| Compound | Space group | Method | Result |
|---|---|---|---|
| Al2 Cu3 Pd4 | P-3m1 | r2SCAN, from the Fermi surface | mean plasma frequency 5.98 eV |
| Cr3 Ga1 S5 | P1 | HSE | calculated direct band gap 1.85 eV |